First-principles data

Q: What does r²SCAN+rVV10 give for the 99Ru Mössbauer spectrum of Fe2RuI8 (C2/m)?
A: The isomer shift against Ru metal (Ru) is -0.84 mm/s, the quadrupole coupling (Ru) is -0.43 mm/s, the field gradient Vzz (Ru) is -5.52 ×10²¹ V/m² and the field gradient's asymmetry (Ru) is 0.61.